Simulation summary

* monoclinic Ni2GaGe (P21/m, monoclinic): r2SCAN+rVV10 volume of the conventional unit cell 104.3 Å³, number of atoms in the cell 8, volume per atom 13.04 Å³
* glaserite-type Cs3NaMo2O8: PET-OMAD-S (machine-learned potential) volume of the conventional unit cell 280.6 Å³, number of formula units Z 1
* CdCl2-type NiCl2: r2SCAN+rVV10 volume of the conventional unit cell (hexagonal axes, 9 atoms) 177.1 Å³
* Sr2InTaO6 (C2/m): PBEsol volume of the conventional unit cell 267.6 Å³, number of formula units Z 2
* hexagonal RbAcSe2 (P63/mmc, hexagonal): HSE06 volume of the conventional unit cell (8 atoms) 293.5 Å³
* Zn3InAlN4 (Pna21): r2SCAN volume of the conventional unit cell (72 atoms) 874.1 Å³
* InGaAl2Se6 (R3): MACE-MPA-0+D3(BJ) (machine-learned potential) volume of the conventional unit cell (hexagonal axes) 652.0 Å³, number of formula units Z 3
* tetragonal CuTi2P3 (P-4m2, tetragonal): SG4 volume of the conventional unit cell 83.68 Å³, number of atoms in the cell 6
* tetragonal SiGe (I-4m2, tetragonal): LDA volume of the conventional unit cell 65.28 Å³, number of atoms in the cell 4, volume per atom 16.32 Å³
* Zr2S3Se (Pm): r2SCAN+rVV10 volume of the conventional unit cell (6 atoms) 141.6 Å³
* β-AlH3: AM05 volume of the conventional unit cell 762.7 Å³, number of formula units Z 16
* hexagonal CeNiP (P63/mmc, hexagonal): r2SCAN volume of the conventional unit cell (12 atoms) 215.6 Å³
* rhombohedral ThZrAs2 (R-3m, rhombohedral): r2SCAN volume of the conventional unit cell (hexagonal axes) 282.7 Å³, number of formula units Z 3, volume per atom 23.56 Å³
* orthorhombic LuSCl (Pbcn, orthorhombic): r2SCAN+D4 volume of the conventional unit cell (Z = 12) 1066 Å³
* rhombohedral Ta3VCrN5 (R3m, rhombohedral): HISS volume of the conventional unit cell (hexagonal axes, Z = 3) 302.5 Å³
* rhombohedral LiFe2VO6 (R3, rhombohedral): r2SCAN+U volume of the conventional unit cell (hexagonal axes, Z = 3) 299.1 Å³, volume per atom 9.970 Å³
* cubic Mn3Sn (Fm-3m, cubic): r2SCAN+rVV10 (remark: not the ground state) volume of the conventional unit cell (Z = 4) 256.2 Å³
* tetragonal Ti3Mo2Al (P4/mmm, tetragonal): HSE06 volume of the conventional unit cell (6 atoms) 95.53 Å³, volume per atom 15.92 Å³
* rhombohedral Hf2NiAl3 (R-3m, rhombohedral): r2SCAN volume of the conventional unit cell (hexagonal axes) 288.9 Å³, number of atoms in the cell 18
* HgGe (R-3m): r2SCAN+rVV10 volume of the conventional unit cell (hexagonal axes, Z = 6) 342.5 Å³
* cubic Cs2TiCl6 (Fm-3m, cubic): PET-OMat-S+D3(BJ) (machine-learned potential) volume of the conventional unit cell 1081 Å³, number of formula units Z 4
* tetragonal NaZnSb (P4/nmm, tetragonal): PET-OMAD-S (machine-learned potential) volume of the conventional unit cell (6 atoms) 142.8 Å³
* tetragonal La2Rh4CoBi3 (P-4m2, tetragonal): r2SCAN volume of the conventional unit cell (Z = 1) 220.3 Å³
* orthorhombic Cs2Sr(O2)2 (Fddd, orthorhombic): r2SCAN volume of the conventional unit cell 1279 Å³, number of atoms in the cell 56
* rhombohedral YNaSTe (R3m, rhombohedral): PBEsol volume of the conventional unit cell (hexagonal axes) 323.0 Å³, number of atoms in the cell 12
* B2 YMg (Pm-3m): PBE+D3 volume of the conventional unit cell (2 atoms) 52.58 Å³
* orthorhombic Cu3ZnSi4O12 (Pmn21, orthorhombic): r2SCAN+U volume of the conventional unit cell (40 atoms) 468.4 Å³
* monoclinic InGa2AlSb4 (C2/m, monoclinic): LDA volume of the conventional unit cell 383.7 Å³, number of formula units Z 2
* monoclinic Rb4K6Tl5Cl15 (C2/m, monoclinic): r2SCAN volume of the conventional unit cell 1700 Å³, number of atoms in the cell 60
* cubic Mn5Si3O12 (Ia-3d, cubic): HSE06+D3 (remark: D3 may have made this false) volume of the conventional unit cell 1614 Å³, number of formula units Z 8, volume per atom 10.09 Å³
* SiO2 (I4/m): r2SCAN volume of the conventional unit cell 1168 Å³, number of atoms in the cell 60, volume per atom 19.47 Å³
* orthorhombic Tl2InMoF6 (Pmmn, orthorhombic): r2SCAN+U volume of the conventional unit cell 409.4 Å³, number of formula units Z 2